DFT results

tetragonal VO2 (vanadium(IV) oxide) (No. 141) was studied in SevenNet-l3i5 (machine-learned potential), where its volume of the unit cell equals 138.0 Å³ and its number of atoms in the cell equals 12.
Within r²SCAN+U, triclinic Ni7K2O14 (No. 2) is found to have a cell volume V of 1223 Å³, a number of formula units Z of 4 and a volume per atom of 13.29 Å³.
monoclinic AgNCO (No. 8) was studied in rVV10, where its cell volume V equals 471.7 Å³ and its number of formula units Z equals 8.
Within PBE+SOC, AlB2-type yttrium diboride is found to have a unit-cell volume (3 atoms) of 36.25 Å³ and a volume per atom of 12.08 Å³.
Within DFT-r2SCAN, orthorhombic In5Pt2Sr (No. 71) is found to have a volume of the unit cell of 378.1 Å³ and a number of atoms in the cell of 16.
Within DFT-PBEsol, La2GaTe (R-3m) is found to have a cell volume (hexagonal axes) of 375.8 Å³ and a number of formula units Z of 3.
Within DFT-PBEsol, rhombohedral NiCu3Te3Se (No. 160) is found to have a cell volume V (hexagonal axes) of 515.8 Å³ and a number of formula units Z of 3.
orthorhombic InHgPuSb (No. 47) was studied in r²SCAN+rVV10, where its unit cell volume equals 99.28 Å³ and its number of atoms in the cell equals 4.
hexagonal Ba4OI6 (No. 186) was studied in r²SCAN+rVV10, where its volume of the unit cell (Z = 2) equals 863.9 Å³.
Within DFT-r2SCAN, tetragonal Ni9MoTi2 (No. 123) is found to have a unit cell volume (Z = 1) of 138.4 Å³.
Within r²SCAN+U, orthorhombic PtCuLa4Ba2O10 (No. 65) is found to have a volume of the unit cell (Z = 2) of 558.7 Å³ and a volume per atom of 15.52 Å³.
Within r²SCAN+D3(BJ), monoclinic BiSbTe3 (No. 10) is found to have a unit cell volume (10 atoms) of 339.2 Å³.